Within hybrid DFT (HSE06), SnYLi (space group P63mc) is found to have a unit cell volume (6 atoms) of 138.7 Å³ and a volume per atom of 23.11 Å³.
TiFeSbO6 (space group P42nm) was studied in r2SCAN+U, where its unit cell volume (18 atoms) equals 196.0 Å³.
Pt2IrNiSi4 (space group Pm) was studied in DFT (PBEsol), where its unit cell volume equals 111.4 Å³ and its number of atoms in the cell equals 8.
Within DFT (PBE), ordered Mg0.5Cd0.25Zn0.25O (space group I4/mmm) is found to have a unit cell volume (32 atoms) of 350.9 Å³.